Sr2Ir2Ga2B (strontium iridium gallium boride) (C2/m) by DFT (r2SCAN) => density of electronic states at εF 0.44 per eV per atom
La-Y-In compound La3YIn (Cmcm) by DFT (r2SCAN) => density of electronic states at εF 1.37 per eV per atom
Sc-Zr-Al compound ScZrAl2 (P4/mmm) by DFT (r2SCAN) => density of electronic states at εF 0.73 per eV per atom
La5SbTe4 (I4/mmm) by r2SCAN+rVV10 => density of electronic states at εF 0.62 per eV per atom